r2SCAN predicts that Ga4La2MgZn3 in P-4m2 (remark: metallic, and in good metals electrons carry most of the heat) has a bulk over shear modulus of 1.65, a longitudinal sound speed of 4.53 km/s, a transverse sound speed of 2.62 km/s, a mean sound speed of 2.91 km/s, a Debye temperature of 318 K and a minimum lattice thermal conductivity of 0.73 W/(m K).

r2SCAN predicts that B2O6RbSb in Cc has an electronic permittivity of 2.89, an ionic permittivity of 3.92, a refractive index of 1.70, a birefringence of 0.090, a reflectance below the gap of 0.067 and an electronic polarisability of 11.8 Å³ per formula unit.

r2SCAN predicts that half-Heusler GePdTi has a calculated band gap of 0.75 eV.

r2SCAN gives LaN2P in C2/c a mean longitudinal polar phonon of 51 meV.

r2SCAN+rVV10 gives Br2Cs5SbSe4 in Amm2 an electrons per atom (filled shells, Cs 5p) of 6.0, a band centre from the valence band top (filled shells, Cs 5p) of -7.84 eV, an electrons per atom (filled shells, Sb 5s) of 1.4, a band centre from the valence band top (filled shells, Sb 5s) of -9.86 eV, an electrons per atom (filled shells, Sb 5p) of 2.6 and an electrons per atom (filled shells, Se 4p) of 4.9.

r2SCAN gives Ir2NbNi in P4/mmm a unscreened plasma energy of free electrons of 4.31 eV, a least unscreened plasma energy over polarisations of 3.85 eV, a lowest plasmon of 13.99 eV, a sunlight absorbed by an opaque piece of 38 %, a daylight through a 10 nm film of 8 % and a width of hyperbolic range of 0.00 eV.

r2SCAN predicts that pentlandite-type Co8PdS8 has a formation energy of -0.43 eV per atom.

r2SCAN gives CmHSe in P-6m2 a formation energy of -1.55 eV per atom.

PBEsol predicts that Bi2VSbO8 in P2/c (2 + 2 superlattice) has a volume of 13.1 Å³ per atom.

r2SCAN with spin–orbit coupling predicts that electrons in Ba2As6O11 in P1 has a Seebeck coefficient at 900 K (doping 1e+18 per cm³) of -758 μV/K, a Seebeck coefficient at 900 K (doping 1e+19 per cm³) of -559 μV/K, a Seebeck coefficient at 900 K (doping 1e+20 per cm³) of -360 μV/K and a Seebeck coefficient at 900 K (doping 1e+21 per cm³) of -157 μV/K.

r2SCAN predicts that Pt5RhV2 in Amm2 has a sizes of spin moments (with spin-orbit coupling, V) of 1.02 μB, a sizes of spin moments (with spin-orbit coupling, Rh) of 0.32 μB and a net spin moment (with spin-orbit coupling) of 1.46 μB per formula unit.

r2SCAN predicts that B2Ba2ClLuO6 in P21/m has a calculated band gap of 4.78 eV.

r2SCAN gives KO2Pr in R-3m (at a temperature of 600 K) a lattice thermal conductivity of 2.8 W/(m K), an isotopically pure lattice thermal conductivity of 2.8 W/(m K), a lattice thermal conductivity in 100 nm grains of 2.3 W/(m K), a lattice thermal diffusivity of 1.3 mm²/s, an isochoric heat capacity of 2.21 MJ/(m³ K) and a heat capacity weighted anharmonic linewidth percent of frequency of 6.4.

r2SCAN gives AgAuBaGa2 in Imm2 a shear modulus of 20.9 GPa, a Young's modulus of 56.3 GPa, a Poisson ratio of 0.35, a density of 8.32 g/cm³, a hydrostatic bulk modulus of 62.2 GPa and a universal anisotropy index of 0.92.

r2SCAN+rVV10 gives InTe2Y in P2/m an electrons per atom (filled shells, Y 4d) of 1.8, an electrons per atom (filled shells, In 5s) of 1.8, a band centre from the valence band top (filled shells, In 5s) of -3.78 eV, an electrons per atom (filled shells, In 5p) of 1.2, an electrons per atom (filled shells, Te 5s) of 1.7 and a band centre from the valence band top (filled shells, Te 5s) of -11.01 eV.

r2SCAN predicts that GeRh2Sn6 in Pcca has a density of 8.27 g/cm³, an energy above competing phases of 72 meV/atom, a cohesive energy of 4.01 eV/atom and a states at Fermi level of 0.33 per eV per atom.